First-principles data

TeSeO4 in No. 4 was studied in r²SCAN+rVV10, where its least principal static permittivity equals 20.90.